* Li2CdSiTe4 [I-42m]: the Wannier-Mott model (on r2SCAN's masses and permittivity) radius of the exciton by the Wannier-Mott model 16.4 Å, binding energy of the exciton by the Wannier-Mott model 0.069 eV
* CaSnN2 [P63/mmc]: the Wannier-Mott model (on r2SCAN's masses and permittivity) radius of the exciton by the Wannier-Mott model 24.3 Å, binding energy of the exciton by the Wannier-Mott model 0.045 eV
* CuAlTe2 [P-4m2]: the Wannier-Mott model (on r2SCAN's masses and permittivity) radius of the exciton by the Wannier-Mott model 43.5 Å, binding energy of the exciton by the Wannier-Mott model 0.020 eV
* HgAs2O6 [P-31m]: the Wannier-Mott model (on r2SCAN's masses and permittivity) radius of the exciton by the Wannier-Mott model 7.5 Å, binding energy of the exciton by the Wannier-Mott model 0.228 eV
* Ga4GeSiTe2 [I-4]: the Wannier-Mott model (on r2SCAN's masses and permittivity) radius of the exciton by the Wannier-Mott model 155.7 Å, binding energy of the exciton by the Wannier-Mott model 0.004 eV
* Rb2SnGeO3 [R3m]: the Wannier-Mott model (on r2SCAN's masses and permittivity) radius of the exciton by the Wannier-Mott model 14.1 Å, binding energy of the exciton by the Wannier-Mott model 0.120 eV
* tetragonal Na3SbS4 [P-421c]: the Wannier-Mott model (on r2SCAN's masses and permittivity) radius of the exciton by the Wannier-Mott model 5.9 Å, binding energy of the exciton by the Wannier-Mott model 0.277 eV
* KBaInSb2 [Ima2]: the Wannier-Mott model (on r2SCAN's masses and permittivity) radius of the exciton by the Wannier-Mott model 11.0 Å, binding energy of the exciton by the Wannier-Mott model 0.078 eV